First-principles data

Fe1 Mn2 Ni1 (space group Pmm2, no. 25) by DFT (PBEsol) => density of states within about 0.2 eV of the Fermi level 1.157 states/eV per atom, mean Fermi velocity 2.195 10⁵ m/s, shear modulus (Hill average) 152.3 GPa, Young's modulus (Hill average) 390.6 GPa, Poisson's ratio (Hill average) 0.282, longitudinal speed of sound in a polycrystal 7.397 km/s
MoTlO4 (space group Cmmm) by MS2 => density of states within about 0.2 eV of the Fermi level 0.058 states/eV per atom, spin polarisation near the Fermi level 90.03 %, largest spin moment on one atom 0.878 μB
NiAs-type IrSn, P = 12 GPa by SG4 => density of states within about 0.2 eV of the Fermi level 0.360 states/eV per atom, mean Fermi velocity 8.408 10⁵ m/s
C4 Si2 Ta1 W1 (space group P3m1, no. 156) by rVV10 => density of states within about 0.2 eV of the Fermi level 0.398 states/eV per atom
Al1 As1 In2 Sb2 (space group F222, no. 22), using the In2AlPSb2 cell parameters by OFR2 => density of states within about 0.2 eV of the Fermi level 0.391 states/eV per atom
Mg1 Sn3 (space group Pm-3m, no. 221) by hybrid DFT (HSE06) => density of states within about 0.2 eV of the Fermi level 0.439 states/eV per atom
Co3 Ir2 Si5 (space group C2/m, no. 12), -0.8% axial strain in the [100] direction by DFT (r2SCAN) => density of states within about 0.2 eV of the Fermi level 0.465 states/eV per atom, energy relative to the unstrained cell 0.466 meV/atom, uniaxial stress, positive in tension -1.415 GPa
Nb3 S6 W1 (space group R3, no. 146) by MN15-L => density of states within about 0.2 eV of the Fermi level 0.547 states/eV per atom